When LiY2Te3 in Immm is calculated with r2SCAN+rVV10, the free-carrier plasma frequency is 3.36 eV, the rms Fermi velocity ⟨v_F²⟩^(1/2) is 6.02 ×10⁵ m/s, the bulk resistivity × electron mean free path is 27.1 ×10⁻¹⁶ Ω m², the ωp,min is 2.79 eV, the largest principal plasma frequency is 3.64 eV and the ρλ product along the best axis is 22.4 ×10⁻¹⁶ Ω m².
We ran r2SCAN+U on Bi2FeTiO6 in P21/c and found that its n(Bi 6s) per atom summed over filled states is 1.8, its normalized first moment of the occupied Bi 6s projected density of states about the VBM is -9.08 eV, its n(Bi 6p) per atom summed over filled states is 1.3, its normalized first moment of the occupied Bi 6p projected density of states about the VBM is -4.90 eV, its n(Fe 3d) per atom summed over filled states is 6.2 and its normalized first moment of the occupied Fe 3d projected density of states about the VBM is -3.35 eV.
When TiFe6Si5 in Immm is calculated with r2SCAN meta-GGA, the elastic stiffness C44 is 158 GPa, the elastic stiffness C55 is 184 GPa and the elastic stiffness C66 is 160 GPa.
When SrZn2Sn2 in I4/mmm is calculated with r2SCAN meta-GGA, the bare conduction-electron plasma energy Ep is 5.37 eV, the minimum unscreened plasma energy over polarizations is 2.26 eV, the energy of the lowest-lying plasmon is 12.18 eV, the LSPR quality factor −ε′/ε″ (λ = 633 nm) is 0.10, the solar absorptivity of the opaque material is 36 % and the T_vis of a 10 nm film is 22 %.
We ran r2SCAN+rVV10 with HSE06 band edges on I4/mmm Sr4As2O(001) on I-42d MgGeAs2(110) and found that its valence band offset ΔEv (positive if lower in the substrate) is 0.10 eV and its conduction band offset ΔEc (positive if lower in the substrate) is 0.34 eV.
When P4_2/mnm SnO2(100)/Pmn2_1 Cu3AsS4(110) is calculated with r2SCAN+rVV10 with HSE06 band edges, the valence band offset ΔEv (positive if lower in the substrate) is -3.15 eV and the conduction band offset ΔEc (positive if lower in the substrate) is -1.27 eV.
When Sr2Rh9B6 in P6/mmm is calculated with r2SCAN meta-GGA, the CIE 1976 lightness is 76, the a* (CIELAB colour) is 0.00, the CIELAB yellow-blue coordinate b* is 10 and the chroma in the CIE L*a*b* colour space is 10.
When RbPb2F5 in Immm is calculated with r2SCAN meta-GGA, the convex hull distance ΔE_hull is 45 meV per atom, the atomization energy per atom is 3.95 eV/atom, the mass density is 6.61 g/cm^3 and the spin-orbit-corrected formation energy per atom is -2.514 eV/atom.